compound & space group & theory & result \\
\hline
PaLa$_{2}$Cs$_{2}$S$_{6}$ & C2/m & r²SCAN+rVV10 & distance to the next valence band of its spin 2.25 eV; distance to the valence top of the other spin 2.30 eV \\
TlPuCl4 & C2/c & r²SCAN+rVV10 & distance to the next valence band of its spin 0.00 eV; distance to the valence top of the other spin 1.90 eV \\
Cs2CoPdO4 & C2/m & r²SCAN+U+rVV10 & distance to the next valence band of its spin 0.00 eV \\
MnSn3Br8 & R-3m & r²SCAN+U+rVV10 & distance to the next valence band of its spin 0.00 eV \\
PaY$_{2}$Rb$_{2}$S$_{6}$ & C2/m & r²SCAN+rVV10 & distance to the next valence band of its spin 2.32 eV; distance to the valence top of the other spin 2.33 eV \\
Pu$_{2}$AgRb$_{3}$O$_{9}$ & P$\bar{3}$m1 & r²SCAN & distance to the next valence band of its spin 0.00 eV \\
AuZnF$_{6}$ & P2$_{1}$/c & r²SCAN & distance to the next valence band of its spin 0.01 eV \\
Co$_{2}$Tl$_{2}$KF$_{7}$ & C2 & r²SCAN+U & distance to the next valence band of its spin 0.00 eV \\
PaCrPbO$_{6}$ & P312 & r²SCAN & distance to the next valence band of its spin 0.23 eV \\
Cr$_{10}$Ni$_{3}$O$_{18}$ & P$\bar{3}$ & r²SCAN+U & distance to the next valence band of its spin 0.00 eV \\
Mn$_{2}$Na$_{2}$GeS$_{6}$ & C2/m & r²SCAN & distance to the next valence band of its spin 0.00 eV \\
vergasovaite (Cu$_{3}$MoO$_{9}$S) & - & r²SCAN & distance to the next valence band of its spin 0.00 eV \\